r²SCAN gives monoclinic MgNa3NbO5 [C2] a magnetic moment of 0.00 μB/formula unit. HSE06 gives trigonal Nb2O6Sr [P-3] a magnetic moment of 0.00 μB/formula unit. HSE06 predicts that trigonal InNTiZr [P-3m1] has a magnetic moment of 0.14 μB/formula unit. PBEsol gives BaCo2Si2 [I4/mmm] a magnetic moment of 0.00 μB/formula unit. r²SCAN predicts that cubic B6H6K2 [Fm-3m] has a magnetic moment of 0.00 μB/formula unit. r2SCAN+D4 gives orthorhombic BiSb [Pnma] a magnetic moment of 0.00 μB/formula unit. LDA (VWN) predicts that Ba2RuAlO6 [Fm-3m] (remark: not the ground state) has a magnetic moment of 2.45 μB/formula unit. r2SCAN+rVV10 gives RbCeSe2 [P63/mmc] a magnetic moment of 0.00 μB/formula unit.